Task: estimate the DFT (r2SCAN) result for SrPtCd in #62.
Answer: volume of the unit cell 291.2 Å³ and number of formula units Z 4

Q: What does PET-OMat-S (machine-learned potential) give for Mo2RuCu in #225?
A: The volume of the unit cell is 232.6 Å³ and the number of formula units Z is 4.

Task: estimate the GFN1-xTB (tight binding) result for ordered Si0.5Ge0.3Sn0.2 in #160.
Answer: volume of the unit cell (hexagonal axes) 729.8 Å³ and number of atoms in the cell 30

Task: estimate the r²SCAN+D3(BJ)-ATM result for NbMo2In9 in #69.
Answer: volume of the unit cell 965.1 Å³, number of atoms in the cell 48 and volume per atom 20.11 Å³

Q: What does SCAN give for Pb2GeSi5 in P3m1?
A: The volume of the unit cell is 199.2 Å³ and the number of atoms in the cell is 8.

Q: What does CHGNet 0.3.0 (machine-learned potential) give for delafossite LaCuO2 in R-3m?
A: The volume of the unit cell (hexagonal axes) is 219.0 Å³, the number of formula units Z is 3 and the volume per atom is 18.25 Å³.

Task: estimate the DFT (PBEsol) result for Cu2Ge2STe3 in #160.
Answer: volume of the unit cell (hexagonal axes, 24 atoms) 495.2 Å³ and volume per atom 20.63 Å³

Q: What does PET-OMAD-S (machine-learned potential) give for La2Cu2GeSn in #187?
A: The volume of the unit cell is 134.9 Å³ and the number of formula units Z is 1.